Crystal, Space group, Case, Theory, Result
Zr4Ti3SnO16, Pmm2, -, r2SCAN, energy of formation -3.27 eV/atom
ordered Hf0.75Ti0.25Se2, P1, -, SevenNet-0+D3(BJ) (machine-learned potential), transverse speed of sound in a polycrystal 1.829 km/s; elastic Debye temperature 218.7 K
GaSiCN, P3m1, on the lattice of AlSiCN, M06-HF, theoretical smallest direct gap 10.61 eV
ordered Zr0.5Ti0.5SeTe, P3m1, -, rVV10, volume 27.0 Å³/atom